Calculated properties

| crystal | symmetry | system | functional | result | experiment |
|---|---|---|---|---|---|
| CoAsO₄ | C2/m | - | r2SCAN+U+rVV10 shifted to the HSE06 gap | n_∞ 2.11; ε_∞ 4.44; n at 589 nm 2.16; optical birefringence (λ → ∞) 0.357; birefringence at 589 nm 0.394; Abbe number 26 | - |
| CuTeF₆ | P1̄ | - | r2SCAN+U | magnitude of the spin contribution to the copper magnetic moment in the presence of SOC 0.80 Bohr magnetons | - |
| Cu₂MgSr | Pmmn | - | r2SCAN meta-GGA | CIE L* 88; a* value 0.00; CIELAB b* 8; chroma (C*_ab) 8 | - |
| IrTaTi₄ | C2/m | - | r2SCAN meta-GGA | enthalpy of formation -0.39 eV/atom | - |
| Ca₇GeN₆ | Pbcn | - | r2SCAN shifted to the HSE06 gap | n_∞ 2.31; ε_∞ 5.33; n at 589 nm 2.44; optical birefringence (λ → ∞) 0.014; birefringence at 589 nm 0.022; Abbe number 12 | - |
| BeYbH₄ | C2/c | - | r2SCAN meta-GGA | computed band-gap energy (incl. SOC) 0.00 eV | - |
| YAg2Zn5 | Immm | - | r2SCAN meta-GGA | ħω_p (intraband, unscreened) 5.74 eV; minimum unscreened plasma energy over polarizations 4.73 eV; lowest plasmon frequency 11.32 eV; −ε_1/ε_2 at 633 nm 0.85; fraction of incident sunlight absorbed by an opaque specimen 28 %; daylight transmission at 10 nm thickness 29 % | - |
| Zn₂Cu₃Ti₄ | C2/m | - | r2SCAN meta-GGA | elastic stiffness constant C11 218 GPa; elastic stiffness constant C12 85.7 GPa; elastic stiffness constant C13 76.1 GPa; elastic stiffness constant C22 169 GPa; elastic stiffness constant C23 112 GPa; elastic stiffness constant C33 189 GPa | - |
| AuPt₇ | Fm3̄m | - | PET-OMat-S (machine-learned potential) | G_VRH 44.20 GPa; polycrystalline Young's modulus (Hill) 124.7 GPa; elastic stiffness constant C11 265.2 GPa; elastic stiffness constant C12 218.6 GPa; elastic stiffness constant C44 67.71 GPa; Hill-averaged Poisson ratio 0.411 | - |
| Pt₂TiSc₃ | P4/mmm | - | HSE06 hybrid DFT | computed electronic band gap 0.00 eV | - |
| Cu2InGe | P21/m | - | r2SCAN meta-GGA | absorption cross section per particle volume (C_abs/V) for a small sphere immersed in water, 400 to 700 nm 11 μm²/μm³; absorption cross section per particle volume (C_abs/V) for a small sphere immersed in water, 700 to 1350 nm 3.0 μm²/μm³ | - |
| cobalt hureaulite (Co₅(HPO₄)₂(PO₄)₂·4H₂O) | - | - | HSE06 hybrid DFT | maximum absolute site-projected moment within Co spheres 2.65 Bohr magnetons | - |
| PtBi2S | R-3m | - | r2SCAN meta-GGA | worst-axis resistivity scaling figure of merit ρ_0 × λ 11.7 ×10⁻¹⁶ Ω m² | - |
| TiB | Pnma | - | r2SCAN meta-GGA | electron-phonon resistivity at 300 K 16.0 μΩ-cm | resistivity = 40 μΩ cm (rhombic) |
| Au₂LaSr | P4/mmm | - | r2SCAN meta-GGA | enthalpy of formation -0.82 eV/atom | - |
| Mo₂AgLuO₈ | P3̄m1 | pressure: 10 GPa | PET-OMat-S (machine-learned potential) | mean atomic volume 14.7 Å³ per atom | - |